Computed values

compound, space group, system, method, remark, result
HgCd2Te3, Cmc21, Hg vacancy, hybrid DFT (HSE06), further charges may be stable, (2+/0) CTL above the VBM 0.18 eV; (2+/0) CTL below the CBM 0.88 eV; (0/2-) CTL above the VBM 0.35 eV; (0/2-) CTL below the CBM 0.71 eV
Ba4Bi2O, I4mm, interstitial Bi, hybrid DFT (HSE06), further charges may be stable, (3+/+) CTL above the VBM 0.10 eV; (3+/+) CTL below the CBM 0.97 eV; (+/0) CTL above the VBM 0.26 eV; (+/0) CTL below the CBM 0.81 eV; (0/-) CTL above the VBM 0.34 eV; (0/-) CTL below the CBM 0.73 eV
InSbSe, Pm, "F incorporated on the Se sublattice, Wyck. 1b, frac. coords. 0.08 0.5 0.81", r2SCAN+rVV10 with HSE06 band edges, -, (+/-) CTL above the VBM 0.86 eV; (+/-) CTL below the CBM 0.50 eV
4H-carborundum, -, defect pair of Mg incorporated on the Si sublattice and Sc incorporated on the Si sublattice, hybrid DFT (HSE06), -, (+/0) CTL above the VBM 0.14 eV; (+/0) CTL below the CBM 3.00 eV; (0/-) CTL above the VBM 0.59 eV; (0/-) CTL below the CBM 2.55 eV; (-/2-) CTL above the VBM 1.03 eV; (-/2-) CTL below the CBM 2.11 eV
Al2SiO5, Pnnm, interstitial Al, r2SCAN with HSE06 band edges, further charges may be stable, (3+/2+) CTL above the VBM 2.28 eV; (3+/2+) CTL below the CBM 4.54 eV; (2+/+) CTL above the VBM 3.58 eV; (2+/+) CTL below the CBM 3.25 eV
fluorite calcium difluoride, -, interstitial F, DFT (r2SCAN), -, (0/-) CTL above the VBM 1.01 eV
rhombohedral silver bismuth diselenide, -, N incorporated on the Se sublattice, r2SCAN with HSE06 band edges, -, (0/-) CTL above the VBM 0.00 eV; (0/-) CTL below the CBM 0.72 eV
Ta0.2857O0.7143 glass, -, "Zr incorporated on the Ta site, site-to-site average", hybrid DFT (HSE06), this method failed its lab check; a learned potential made the glass, (0/-) CTL above the VBM 0.98 eV; (0/-) CTL below the CBM 3.91 eV
orthorhombic LaScO3, Pnma, interstitial Sc, r2SCAN with HSE06 band edges, -, (3+/2+) CTL above the VBM 4.27 eV; (3+/2+) CTL below the CBM 1.58 eV; (2+/+) CTL above the VBM 4.67 eV; (2+/+) CTL below the CBM 1.17 eV; (+/0) CTL above the VBM 4.97 eV; (+/0) CTL below the CBM 0.88 eV
X1-yttrium monosilicate, -, interstitial O, DD-RSH-CAM, -, (2+/+) CTL above the VBM 1.54 eV; (2+/+) CTL below the CBM 6.64 eV; (+/0) CTL above the VBM 2.00 eV; (+/0) CTL below the CBM 6.18 eV; (0/2-) CTL above the VBM 4.19 eV; (0/2-) CTL below the CBM 3.99 eV
AlGaP2, R3m, Si incorporated on the Ga sublattice, r2SCAN with HSE06 band edges, -, (+/0) CTL above the VBM 2.21 eV; (+/0) CTL below the CBM 0.05 eV
amorphous SrTiO3, -, "Ge on Ti's site, mean over sites", hybrid DFT (HSE06), this method failed its lab check; a learned potential made the glass, (0/2-) CTL above the VBM 4.00 eV; (0/2-) CTL below the CBM 0.81 eV
hafnium triselenide, P21/m, "F incorporated on the Se sublattice, crystallographic site 2e, x/a = 0.74, y/b = 0.25, z/c = 0.45", hybrid DFT (HSE06), -, (+/0) CTL above the VBM 0.90 eV; (+/0) CTL below the CBM 0.04 eV
dreyerite (bismuth orthovanadate), -, Cl incorporated on the O sublattice, r2SCAN with HSE06 band edges, further charges may be stable, (+/0) CTL above the VBM 2.66 eV; (+/0) CTL below the CBM 1.09 eV
β-gallia, C2/m, defect pair of F incorporated on the O sublattice and Hf incorporated on the Ga sublattice, DFT (r2SCAN), F_O–Hf_Ga(0) has rearranged away from the named sites; at or just beyond a band edge in HSE06, (2+/0) CTL above the VBM 3.30 eV
Cd4TeSe3, Pmm2, "Se on Cd's site, site 1a at 0 0 0", r2SCAN+rVV10 with HSE06 band edges, -, (2+/+) CTL above the VBM 0.03 eV; (2+/+) CTL below the CBM 1.26 eV; (+/0) CTL above the VBM 0.27 eV; (+/0) CTL below the CBM 1.02 eV
Zn2SnSiP4, I-4, Si vacancy, hybrid DFT (HSE06), -, (2+/+) CTL above the VBM 0.12 eV; (2+/+) CTL below the CBM 1.83 eV; (+/0) CTL above the VBM 0.39 eV; (+/0) CTL below the CBM 1.56 eV
Hg2Te3Zn, Cc, "La incorporated on the Hg sublattice, at (0, 0.08, 0), Wyckoff 4a", r2SCAN+rVV10 with HSE06 band edges, -, (+/0) CTL above the VBM 0.66 eV; (+/0) CTL below the CBM 0.00 eV
rutile tin(IV) oxide, P42/mnm, defect pair of an O-site vacancy and H at an interstitial site, hybrid DFT (HSE06), the atom fills the vacancy, (3+/+) CTL above the VBM 1.84 eV; (3+/+) CTL below the CBM 1.00 eV
double perovskite Ba2CaO6Te, -, Te-site vacancy, r2SCAN with HSE06 band edges, further charges may be stable, (4+/3+) CTL above the VBM 0.01 eV; (4+/3+) CTL below the CBM 5.21 eV; (3+/2+) CTL above the VBM 1.20 eV; (3+/2+) CTL below the CBM 4.03 eV; (2+/0) CTL above the VBM 2.00 eV; (2+/0) CTL below the CBM 3.23 eV
calcium gallium sulfide, Fddd, interstitial Ga, r2SCAN with HSE06 band edges, -, (3+/+) CTL above the VBM 0.79 eV; (3+/+) CTL below the CBM 3.16 eV; (+/-) CTL above the VBM 2.96 eV; (+/-) CTL below the CBM 0.99 eV
CuGeLa3S7, P63, "S-site vacancy, crystallographic site 6c, frac. coords. [0.11, 0.59, 0.73]", hybrid DFT (HSE06), further charges may be stable, (2+/0) CTL above the VBM 0.90 eV; (2+/0) CTL below the CBM 1.81 eV
m-hafnium dioxide, -, "Se incorporated on the O sublattice, crystallographic site 4e, x/a = 0.43, y/b = 0.17, z/c = 0.66", hybrid DFT (HSE06), further charges may be stable, (4+/2+) CTL above the VBM 1.57 eV; (4+/2+) CTL below the CBM 4.15 eV; (2+/0) CTL above the VBM 2.28 eV; (2+/0) CTL below the CBM 3.43 eV; (0/2-) CTL above the VBM 5.61 eV; (0/2-) CTL below the CBM 0.11 eV
Sr3GeO5, P4/ncc, "Li on Sr's site, site 8f at 0.06 0.94 0.25", r2SCAN with HSE06 band edges, further charges may be stable, (0/-) CTL above the VBM 1.32 eV; (0/-) CTL below the CBM 3.31 eV
Si–N glass (42.9 at.% Si and 57.1 at.% N), -, "H incorporated on the N site, site-to-site average", DFT (r2SCAN), the same calculation in HSE06 failed its lab check in oxides; a learned potential made the glass, (2+/+) CTL above the VBM 1.24 eV; (+/0) CTL above the VBM 0.37 eV; (0/-) CTL above the VBM 2.54 eV; (2+/0) CTL above the VBM 0.81 eV
BiBrCdS2, C2/m, "Fe incorporated on the Cd sublattice, at (0, 0, 0), Wyckoff 2a", hybrid DFT (HSE06), -, (4+/3+) CTL above the VBM 0.30 eV; (4+/3+) CTL below the CBM 2.28 eV; (3+/+) CTL above the VBM 0.40 eV; (3+/+) CTL below the CBM 2.18 eV; (+/0) CTL above the VBM 0.74 eV; (+/0) CTL below the CBM 1.84 eV
rock-salt SrSe, Fm-3m, interstitial Sr, r2SCAN+rVV10 with HSE06 band edges, further charges may be stable, (2+/+) CTL above the VBM 2.82 eV; (2+/+) CTL below the CBM 0.24 eV
FO3SeY, P21/m, "antisite F on the O sublattice, crystallographic site 2e, x/a = 0.08, y/b = 0.25, z/c = 0.48", DD-RSH-CAM, -, (+/0) CTL above the VBM 3.53 eV; (+/0) CTL below the CBM 4.14 eV; (0/-) CTL above the VBM 4.73 eV; (0/-) CTL below the CBM 2.94 eV
indium(II) telluride, R3m, "Te-site vacancy, at (0, 0, 0.49), Wyckoff 3a", DD-RSH-CAM, -, (0/-) CTL above the VBM 0.71 eV; (0/-) CTL below the CBM 0.54 eV; (-/2-) CTL above the VBM 0.88 eV; (-/2-) CTL below the CBM 0.36 eV
wollastonite (monocalcium silicate), P-1, "Cl incorporated on the O sublattice, 2i site at (0.24, 0.63, 0.52)", hybrid DFT (HSE06), -, (+/-) CTL above the VBM 4.97 eV; (+/-) CTL below the CBM 1.70 eV
O9Pb3Ti2Zr, Pmm2, Al incorporated on the Ti sublattice, r2SCAN with HSE06 band edges, further charges may be stable, (0/-) CTL above the VBM 0.15 eV; (0/-) CTL below the CBM 3.24 eV
AgAlO2, P63/mmc, Cl on O's site, r2SCAN with HSE06 band edges, further charges may be stable, (+/0) CTL above the VBM 2.77 eV; (+/0) CTL below the CBM 0.07 eV